First-principles data

crystal & space group & method & result \\
\hline
orthorhombic RuSbTe & #31 & r²SCAN & N_4d(E_F) of Ru in states/(eV·Ru atom) 0.83; N_5s(E_F) of Sb in states/(eV·Sb atom) 0.019; N_5p(E_F) of Sb in states/(eV·Sb atom) 0.24; N_5s(E_F) of Te in states/(eV·Te atom) 0.018; N_5p(E_F) of Te in states/(eV·Te atom) 0.27 \\
Y2PdAu & Amm2 & r²SCAN & N_4d(E_F) of Y in states/(eV·Y atom) 0.74; N_4d(E_F) of Pd in states/(eV·Pd atom) 0.078; N_5d(E_F) of Au in states/(eV·Au atom) 0.047 \\
monoclinic Ir3Te4Se2 & #12 & r²SCAN & N_5d(E_F) of Ir in states/(eV·Ir atom) 0.19; N_5s(E_F) of Te in states/(eV·Te atom) 0.022; N_5p(E_F) of Te in states/(eV·Te atom) 0.10; N_4p(E_F) of Se in states/(eV·Se atom) 0.20 \\
NiRh6Al5 & Cmmm & r²SCAN & N_3d(E_F) of Ni in states/(eV·Ni atom) 0.72; N_4d(E_F) of Rh in states/(eV·Rh atom) 0.27; N_3p(E_F) of Al in states/(eV·Al atom) 0.061 \\
cubic HfNiSb & #216 & r²SCAN & N_5d(E_F) of Hf in states/(eV·Hf atom) 0.80; N_3d(E_F) of Ni in states/(eV·Ni atom) 0.38; N_5s(E_F) of Sb in states/(eV·Sb atom) 0.015; N_5p(E_F) of Sb in states/(eV·Sb atom) 0.16 \\
Zr2Ni4Al3 & Cmce & r²SCAN & N_4d(E_F) of Zr in states/(eV·Zr atom) 1.18; N_3d(E_F) of Ni in states/(eV·Ni atom) 0.62; N_3p(E_F) of Al in states/(eV·Al atom) 0.42 \\
cubic AgV4Te8 & #216 & r2SCAN+rVV10 & N_4d(E_F) of Ag in states/(eV·Ag atom) 0.15; N_3d(E_F) of V in states/(eV·V atom) 0.19; N_5s(E_F) of Te in states/(eV·Te atom) 0.002; N_5p(E_F) of Te in states/(eV·Te atom) 0.26 \\
rhombohedral La4Ru2Zn & #166 & r²SCAN & N_5d(E_F) of La in states/(eV·La atom) 0.82; N_4f(E_F) of La in states/(eV·La atom) 0.069; N_4d(E_F) of Ru in states/(eV·Ru atom) 0.32; N_3d(E_F) of Zn in states/(eV·Zn atom) 0.008 \\
orthorhombic K2BaInAs2 & #26 & r2SCAN+rVV10 & N_5d(E_F) of Ba in states/(eV·Ba atom) 0.15; N_5s(E_F) of In in states/(eV·In atom) 0.20; N_5p(E_F) of In in states/(eV·In atom) 0.25; N_4s(E_F) of As in states/(eV·As atom) 0.024; N_4p(E_F) of As in states/(eV·As atom) 0.26 \\
orthorhombic CoGa2 & #70 & r²SCAN & N_3d(E_F) of Co in states/(eV·Co atom) 0.87; N_4s(E_F) of Ga in states/(eV·Ga atom) 0.051; N_4p(E_F) of Ga in states/(eV·Ga atom) 0.23 \\
Ni5Pt2Ga2 & C2/m & r²SCAN & N_3d(E_F) of Ni in states/(eV·Ni atom) 1.14; N_5d(E_F) of Pt in states/(eV·Pt atom) 0.48; N_4s(E_F) of Ga in states/(eV·Ga atom) 0.061; N_4p(E_F) of Ga in states/(eV·Ga atom) 0.19 \\
orthorhombic Y2GaSn & #38 & r²SCAN & N_4d(E_F) of Y in states/(eV·Y atom) 0.98; N_4s(E_F) of Ga in states/(eV·Ga atom) 0.010; N_4p(E_F) of Ga in states/(eV·Ga atom) 0.31; N_5s(E_F) of Sn in states/(eV·Sn atom) 0.007; N_5p(E_F) of Sn in states/(eV·Sn atom) 0.18 \\
orthorhombic LaPdGeSi & #63 & r²SCAN & N_5d(E_F) of La in states/(eV·La atom) 0.51; N_4f(E_F) of La in states/(eV·La atom) 0.083; N_4d(E_F) of Pd in states/(eV·Pd atom) 0.18; N_4s(E_F) of Ge in states/(eV·Ge atom) 0.047; N_4p(E_F) of Ge in states/(eV·Ge atom) 0.28; N_3p(E_F) of Si in states/(eV·Si atom) 0.27 \\
tetragonal Ti4RuZn3 & #123 & r²SCAN & N_3d(E_F) of Ti in states/(eV·Ti atom) 0.55; N_4d(E_F) of Ru in states/(eV·Ru atom) 0.092; N_3d(E_F) of Zn in states/(eV·Zn atom) 0.008 \\
orthorhombic La2Ni3Al5 & #72 & r²SCAN & N_5d(E_F) of La in states/(eV·La atom) 0.46; N_4f(E_F) of La in states/(eV·La atom) 0.059; N_3d(E_F) of Ni in states/(eV·Ni atom) 0.37; N_3p(E_F) of Al in states/(eV·Al atom) 0.26 \\
tetragonal Co3CrN4 & #121 & r²SCAN & N_3d(E_F) of Co in states/(eV·Co atom) 0.40; N_3d(E_F) of Cr in states/(eV·Cr atom) 0.41; N_2p(E_F) of N in states/(eV·N atom) 0.14 \\
tetragonal YPdB4 & #139 & r²SCAN & N_4d(E_F) of Y in states/(eV·Y atom) 0.38; N_4d(E_F) of Pd in states/(eV·Pd atom) 0.29; N_2p(E_F) of B in states/(eV·B atom) 0.14 \\
Y2NiCu3Ga4 & P-4m2 & r²SCAN & N_4d(E_F) of Y in states/(eV·Y atom) 0.81; N_3d(E_F) of Ni in states/(eV·Ni atom) 0.74; N_3d(E_F) of Cu in states/(eV·Cu atom) 0.12; N_4s(E_F) of Ga in states/(eV·Ga atom) 0.035; N_4p(E_F) of Ga in states/(eV·Ga atom) 0.42 \\
La2YGa4 & Immm & r²SCAN & N_5d(E_F) of La in states/(eV·La atom) 1.14; N_4f(E_F) of La in states/(eV·La atom) 0.081; N_4d(E_F) of Y in states/(eV·Y atom) 0.83; N_4s(E_F) of Ga in states/(eV·Ga atom) 0.014; N_4p(E_F) of Ga in states/(eV·Ga atom) 0.32 \\
rhombohedral YSc3Pd8Sn4 & #166 & r²SCAN & N_4d(E_F) of Y in states/(eV·Y atom) 0.50; N_3d(E_F) of Sc in states/(eV·Sc atom) 0.59; N_4d(E_F) of Pd in states/(eV·Pd atom) 0.24; N_5s(E_F) of Sn in states/(eV·Sn atom) 0.035; N_5p(E_F) of Sn in states/(eV·Sn atom) 0.46 \\
trigonal Mg2HfRh3 & #164 & r²SCAN & N_5d(E_F) of Hf in states/(eV·Hf atom) 0.28; N_4d(E_F) of Rh in states/(eV·Rh atom) 0.21 \\
hexagonal Y5Ge3 & #193 & r²SCAN & N_4d(E_F) of Y in states/(eV·Y atom) 0.70; N_4s(E_F) of Ge in states/(eV·Ge atom) 0.005; N_4p(E_F) of Ge in states/(eV·Ge atom) 0.066 \\
ScTc2Be9 & P63/mmc & r²SCAN & N_3d(E_F) of Sc in states/(eV·Sc atom) 0.20; N_4d(E_F) of Tc in states/(eV·Tc atom) 0.83 \\
orthorhombic Ta3Ru5 & #65 & r²SCAN & N_5d(E_F) of Ta in states/(eV·Ta atom) 0.29; N_4d(E_F) of Ru in states/(eV·Ru atom) 0.60 \\